{"formula": "Hf2Ni5Ir", "sg": "Pbam", "xc": "DFT-r2SCAN", "average Hf Bader charge [e]": 1.66, "average Ni Bader charge [e]": -0.43, "average Ir Bader charge [e]": -1.18}
{"formula": "Na₃B₃O₄(OH)₄", "sg": "No. 9", "xc": "DFT-r2SCAN", "average Na Bader charge [e]": 0.89, "average H Bader charge [e]": 0.62, "average B Bader charge [e]": 2.42, "average O Bader charge [e]": -1.55}
{"formula": "Ra₂AmWO₆", "sg": "No. 225", "xc": "r²SCAN+U", "average Ra Bader charge [e]": 1.61, "average Am Bader charge [e]": 1.84, "average W Bader charge [e]": 2.97, "average O Bader charge [e]": -1.34}
{"formula": "Hf₅AlPb₂", "sg": "No. 140", "xc": "DFT-r2SCAN", "average Hf Bader charge [e]": 0.90, "average Al Bader charge [e]": -1.27, "average Pb Bader charge [e]": -1.61}
{"formula": "Ni2ScSbO6", "sg": "R3", "xc": "r²SCAN+U", "average Ni Bader charge [e]": 1.32, "average Sc Bader charge [e]": 2.14, "average Sb Bader charge [e]": 3.05, "average O Bader charge [e]": -1.30}
{"formula": "Ba2Pt9Ga16", "sg": "Immm", "xc": "DFT-r2SCAN", "average Ba Bader charge [e]": 1.26, "average Pt Bader charge [e]": -1.28, "average Ga Bader charge [e]": 0.56}
{"formula": "C₈H₄N₂", "sg": "No. 31", "xc": "r²SCAN+rVV10", "average C Bader charge [e]": 0.26, "average H Bader charge [e]": 0.12, "average N Bader charge [e]": -1.27}
{"formula": "Pd12Ga3Al", "sg": "P4/mmm", "xc": "DFT-r2SCAN", "average Pd Bader charge [e]": -0.32, "average Ga Bader charge [e]": 0.69, "average Al Bader charge [e]": 1.79}
{"formula": "Rb₂Cu₂CrS₄", "sg": "No. 132", "xc": "DFT-r2SCAN", "average Rb Bader charge [e]": 0.82, "average Cu Bader charge [e]": 0.52, "average Cr Bader charge [e]": 1.30, "average S Bader charge [e]": -1.00}
{"formula": "PuMg₂H₇", "sg": "No. 92", "xc": "DFT-r2SCAN", "average Pu Bader charge [e]": 1.71, "average Mg Bader charge [e]": 1.69, "average H Bader charge [e]": -0.73}
{"formula": "La₈PdAg₂", "sg": "No. 12", "xc": "DFT-r2SCAN", "average La Bader charge [e]": 0.70, "average Pd Bader charge [e]": -2.04, "average Ag Bader charge [e]": -1.77}
{"formula": "Rb₂WCl₆", "sg": "No. 12", "xc": "r²SCAN+U+rVV10", "average Rb Bader charge [e]": 0.88, "average W Bader charge [e]": 2.13, "average Cl Bader charge [e]": -0.65}
{"formula": "Ca₂LaNi₄In₂", "sg": "No. 12", "xc": "DFT-r2SCAN", "average Ca Bader charge [e]": 1.31, "average La Bader charge [e]": 1.36, "average Ni Bader charge [e]": -0.80, "average In Bader charge [e]": -0.39}
{"formula": "Sc3Ir7B2", "sg": "Cmmm", "xc": "DFT-r2SCAN", "average Sc Bader charge [e]": 1.69, "average Ir Bader charge [e]": -0.76, "average B Bader charge [e]": 0.13}
{"formula": "Y₂Si₉B₃₆C", "sg": "No. 8", "xc": "DFT-r2SCAN", "average Y Bader charge [e]": 1.90, "average Si Bader charge [e]": 1.15, "average B Bader charge [e]": -0.32, "average C Bader charge [e]": -2.49}
{"formula": "ScPt₂", "sg": "No. 62", "xc": "DFT-r2SCAN", "average Sc Bader charge [e]": 1.69, "average Pt Bader charge [e]": -0.84}